Computed values

monoclinic CrGeO4H [No. 6] by r2SCAN+U -> magnetic moment per formula unit 0.00 μB
Pd2TlTe [Pmma] by r2SCAN+rVV10 -> magnetic moment per formula unit 0.00 μB
orthorhombic Al10Fe2Y [No. 63] by r2SCAN meta-GGA -> magnetic moment per formula unit 0.00 μB
CsKPtP2 [Cmcm] by r2SCAN+rVV10 -> magnetic moment per formula unit 0.00 μB
Sr2TiRuO6 [I4/mmm] by r2SCAN+D3(BJ) (remark: another spin order may be lower) -> magnetic moment per formula unit 2.0 μB
tetragonal VCs2F2Br4 [No. 139] by DFT (PBEsol) (remark: another spin order may be lower) -> magnetic moment per formula unit 1.00 μB
trigonal BiLi11O8 [No. 164] by r2SCAN meta-GGA -> magnetic moment per formula unit 0.00 μB
tetragonal Ni2SrSi2 [No. 139] by DFT (PBE) -> magnetic moment per formula unit 0.00 μB
Li3NiFeSc3O8 [P2] by r2SCAN+U (remark: the magnetic order is undecided) -> magnetic moment per formula unit 2.00 μB
cubic TiFeLaBaO6 [No. 216] by SCAN (remark: doubtful: the run may have ended in a false, metastable or unconverged electronic or spin state; other calculations of this phase find no net moment) -> magnetic moment per formula unit 1.99 μB
SrNi2F6 [P-31m] by r2SCAN+U (remark: the magnetic order is undecided) -> magnetic moment per formula unit 4.00 μB
CoPt2Ni [P2/m] by WC (remark: another spin order may be lower) -> magnetic moment per formula unit 3.22 μB